* 1T-TiSSe, two-dimensional crystal, number of layers: 2: DFT-LDA cleavage energy E_cl 0.37 J m⁻²
* CaMnGe (Amm2): r²SCAN volumetric mass density 4.40 g/cm³, energy relative to competing phases 58 meV atom⁻¹, energy of cohesion 3.63 eV/atom
* Zn2SSe (P-4m2): GGA-PBEsol elastic stiffness constant C33 98.01 GPa, elastic stiffness constant C44 43.09 GPa, isotropic Poisson ratio (VRH) 0.311, aggregate compressional wave velocity V_P 4.853 km/s, polycrystalline shear wave velocity 2.542 km/s, θ_D from the mean sound velocity 308.3 K
* KSnSiH (P3m1): r²SCAN volumetric mass density 3.20 g/cm³, energy relative to competing phases 43 meV atom⁻¹, energy of cohesion 2.96 eV/atom
* Pt2Ga3 (P-3m1): r²SCAN density of states N(E) averaged over approximately E_F ± 0.2 eV 0.227 states/eV per atom, direction-averaged Drude plasma frequency 5.446 eV, ħω_p,ab 6.015 eV, c-axis Drude plasma frequency 4.075 eV, direction-averaged ρλ 15.29 10⁻¹⁶ Ω m², in-plane ρ_0 × λ (⊥ c) 12.68 10⁻¹⁶ Ω m²
* LiBrCl2 (R-3m): r²SCAN theoretical E_gap 1.75 eV
* Fe7GaN8 (F-43m): r²SCAN electron DOS mass 1.84 m0, lightest principal electron mass 1.78 m0, electron effective mass in the heaviest direction 1.78 m0, energy separation to the next conduction band at the CBM 0.44 eV, hole density-of-states effective mass 3.18 m0, minimum eigenvalue of the hole effective-mass tensor 1.54 m0
* MnH2P2O5 (C2): r²SCAN+U volumetric mass density 2.10 g/cm³, energy relative to competing phases 46 meV atom⁻¹
* TaICl (F-43m): HSE06+D3 theoretical direct gap E_g^dir 2.17 eV, volumetric mass density 8.23 g/cm³, energy relative to competing phases 220 meV atom⁻¹
* ZnTe (F-43m), +1.6% biaxial strain in the (001) plane: SevenNet-l3i5 (machine-learned potential) strain energy 2.262 meV atom⁻¹, ⟨σ_∥⟩ (tension positive) 0.764 GPa
* LuGaAl2O6 (R3): MACE-MPA-0 (machine-learned potential) volume 10.1 Å³ per atom
* germanous chloride (GeCl2) (P21/c): rev-vdW-DF2 net magnetic moment μ 0.00 Bohr magnetons per atom
* HfSi2O6 (C222), (100) plane strained biaxially by -1.6%: WC strain energy 3.702 meV atom⁻¹, ⟨σ_∥⟩ (tension positive) -2.160 GPa
* NbW (Pm-3m): PET-OMat-S (machine-learned potential) volume 17.1 Å³ per atom
* K2BrCl5 (C2/m): DD-r²SCANH with spin-orbit coupling theoretical E_gap 4.69 eV
* BN (Fmm2), sheet, 4 layers: rev-vdW-DF2 cleavage energy E_cl 0.37 J m⁻²